First-principles data

At the r2SCAN with HSE06's shift level, glassy 50.4Al2O3·49.6GeO2 (remark: a learned potential made the glass) shows a theoretical E_g (Tauc) of 4.695 eV and a refractive index at a wavelength of 633 nm of 1.733. At the r2SCAN with HSE06's shift level, glassy As17Se83 (remark: a learned potential made the glass; this method failed a lab check: Tauc gap, between like materials) shows a theoretical E_g (Tauc) of 1.51 eV. According to r2SCAN with HSE06's shift, amorphous Ge28Te66Se6 (remark: a learned potential made the glass; this method failed a lab check: Tauc gap, between like materials) has a theoretical E_g (Tauc) of 0.524 eV. At the r2SCAN with HSE06's shift level, glassy 32.5Al2O3·50.3HfO2·17.2ZrO2 (remark: a learned potential made the glass) shows a theoretical E_g (Tauc) of 5.521 eV and a refractive index at a wavelength of 633 nm of 1.937.